| Compound | Space group | Theory | Result |
|---|---|---|---|
| rock-salt PbTe | Fm-3m | GFN1-xTB (tight binding) | unit cell volume 241.3 Å³; number of formula units Z 4 |
| zinc blende GaAs | - | r2SCAN0 | unit cell volume 179.4 Å³; number of formula units Z 4 |
| RbCaSbI6 | P312 | r2SCAN | unit-cell volume (Z = 1) 438.0 Å³ |
| rhombohedral Pt$_2$Mo$_3$Nb$_3$ | No. 155 | r2SCAN | unit cell volume (hexagonal axes, 24 atoms) 393.0 Å³; volume per atom 16.37 Å³ |
| monoclinic Pd$_5$Ba$_6$O$_{15}$ | No. 5 | r2SCAN | unit cell volume (Z = 2) 802.4 Å³; volume per atom 15.43 Å³ |
| cubic PdTa$_6$Sb | No. 200 | PBEsol | volume of the conventional unit cell 140.2 Å³; number of formula units Z 1 |
| orthorhombic AlTi$_3$N | No. 63 | PBEsol | volume of the unit cell 271.6 Å³; number of formula units Z 4 |
| Na3BrI2 | I4/mmm | HSE06 | conventional cell volume (12 atoms) 381.1 Å³ |
| orthorhombic Ga$_2$In$_8$AsPSb$_8$ | No. 21 | MACE-MPA-0 (machine-learned potential) | volume of the unit cell 1324 Å³; number of formula units Z 2; volume per atom 33.09 Å³ |
| cubic ReTa | No. 221 | r2SCAN | unit cell volume 32.36 Å³; number of atoms in the cell 2 |
| BeZnS2 | Pmn21 | r2SCAN | volume of the conventional unit cell 134.8 Å³; number of atoms in the cell 8 |
| B2 GeTe | - | PBEsol | unit-cell volume 46.41 Å³; number of atoms in the cell 2 |